At the PBEsol level, Au2AgSn (Cmcm) shows a unit-cell volume of 297.7 Å³ and a number of formula units Z of 4.
At the mBEEF level, Ba2CaSeO6 (Fm-3m) shows a volume of the unit cell of 564.1 Å³ and a number of formula units Z of 4.
According to PBEsol, Cs2SnGeBr6 (P4/mmm) has a unit-cell volume of 711.0 Å³, a number of formula units Z of 2 and a volume per atom of 35.55 Å³.
According to PET-OMat-S (machine-learned potential), NbTaAl10 (P312) has a cell volume V of 195.7 Å³ and a number of atoms in the cell of 12.
At the r²SCAN+U level, LiCrBO3 (P-1) shows a volume of the conventional unit cell of 117.4 Å³, a number of atoms in the cell of 12 and a volume per atom of 9.780 Å³.
At the r2SCAN level, Cu8C (Fm-3m) shows a cell volume of 402.1 Å³ and a number of formula units Z of 4.
At the PBE+D3(BJ) level, Sb2Se2Te (R-3m) shows a volume of the unit cell (hexagonal axes, 15 atoms) of 418.9 Å³.
According to r2SCAN, CaRh6GeSb3 (P-6m2) has a cell volume V (11 atoms) of 190.9 Å³ and a volume per atom of 17.35 Å³.
At the HSE06 level, hcp lutetium shows a conventional cell volume (2 atoms) of 61.11 Å³.
According to r2SCAN, Ag2SiTe3 (P2_1/c) has a cell volume (Z = 4) of 709.5 Å³ and a volume per atom of 29.56 Å³.
According to PBEsol, LaHfN2 (R-3m) has a cell volume V (hexagonal axes) of 167.7 Å³, a number of atoms in the cell of 12 and a volume per atom of 13.97 Å³.
According to PET-MAD-S 1.6 (machine-learned potential), Rb2CaMgSb2 (P-4m2) has a cell volume V of 222.9 Å³ and a number of atoms in the cell of 6.
At the r2SCAN level, SrHg2Tl2 (I4/mmm) shows a cell volume (Z = 2) of 298.2 Å³.
According to r2SCAN, ZnBe5O6 (P31m) has a volume of the unit cell of 90.60 Å³ and a number of formula units Z of 1.
At the GAM level, InGaAlP3 (P6_3mc) shows a unit cell volume (Z = 2) of 269.6 Å³.
According to r2SCAN, HfTiO4 (hafnium titanate) (P2/c) has a conventional cell volume (12 atoms) of 152.4 Å³.
At the r2SCAN level, Rb2Hg3In (R-3m) shows a volume of the conventional unit cell (hexagonal axes, 18 atoms) of 583.4 Å³.
According to PBEsol, ScNi4Cd (F-43m) has a volume of the conventional unit cell of 311.5 Å³ and a number of atoms in the cell of 24.
According to HSEsol, Sm2O2Se (P-3m1) has a unit cell volume of 90.13 Å³ and a number of atoms in the cell of 5.
According to r2SCAN, GaPN2 (I-42d) has a cell volume (16 atoms) of 192.5 Å³.
According to r2SCAN, RuS2 (ruthenium disulfide) (P4_2/mnm) has a unit cell volume of 104.0 Å³ and a number of atoms in the cell of 6.
At the PBEsol level, Y2RhAl4Ge2 (I4/mmm) shows a unit cell volume of 337.1 Å³ and a number of formula units Z of 2.
According to GFN1-xTB (tight binding), zinc-blende GaAs (F-43m) has a unit cell volume of 192.8 Å³ and a number of formula units Z of 4.
According to PBE+U, Li2CoMnO4 (P2/c) has a unit-cell volume of 144.8 Å³ and a number of formula units Z of 2.
At the PBEsol level, La4BiAs2Te (Cmmm) shows a volume of the unit cell of 500.1 Å³ and a number of atoms in the cell of 16.
At the optB88-vdW level, TiIr (Cmmm) shows a volume of the unit cell (8 atoms) of 120.4 Å³.
At the PET-OMAD-S (machine-learned potential) level, zincblende boron phosphide shows a unit cell volume (Z = 4) of 92.30 Å³.
According to r2SCAN, MnMgC2O6 (R-3) has a unit cell volume (hexagonal axes, Z = 3) of 292.2 Å³ and a volume per atom of 9.739 Å³.
At the r2SCAN level, Mg2VN3 (Cmc2_1) shows a cell volume V of 287.8 Å³ and a number of formula units Z of 4.
According to r2SCAN, B1 silicon carbide has a unit cell volume (Z = 4) of 65.35 Å³.
At the MACE-MPA-0 (machine-learned potential) level, Ag2HgSiS3Te (Cm) shows a unit cell volume of 405.8 Å³ and a number of atoms in the cell of 16.
At the r2SCAN level, Pd3AuSb6Te2 (R-3) shows a volume of the conventional unit cell (hexagonal axes, Z = 3) of 864.7 Å³.